Compound & Symmetry & Functional & Result \\
\hline
MoTc & P-3m1 & r2SCAN+rVV10 & volume of the conventional unit cell 89.40 Å³; number of atoms in the cell 6; volume per atom 14.90 Å³ \\
U2RhCd8 & P4/mmm & GGA-PBEsol & unit cell volume 240.9 Å³; number of atoms in the cell 11 \\
Zr2S3Te & P3m1 & r2SCAN+rVV10 & conventional cell volume 148.9 Å³; number of formula units Z 1 \\
Y3Pt5 & Cmmm & r²SCAN & conventional cell volume 310.9 Å³; number of atoms in the cell 16 \\
K2PdBr5 & P4/mmm & r2SCAN+rVV10 & cell volume V (8 atoms) 261.8 Å³ \\
CaCu3Ga2Ta2O12 & Pn-3 & r²SCAN & unit cell volume (40 atoms) 414.8 Å³ \\
Mg2TaN3 & Cmc21 & HSE & unit cell volume 315.8 Å³; number of atoms in the cell 24 \\
CsCoRuAs2 & I-4m2 & r²SCAN & volume of the conventional unit cell 231.4 Å³; number of atoms in the cell 10 \\